Calculated properties

- ZnSnBr4 (C2/c): r2SCAN+rVV10 average volume of zinc atoms by Bader partitioning 13.6 Å3, average volume of tin atoms by Bader partitioning 25.8 Å3, average volume of bromine atoms by Bader partitioning 37.7 Å3
- fcc cobalt metal: r²SCAN average volume of cobalt atoms by Bader partitioning 10.8 Å3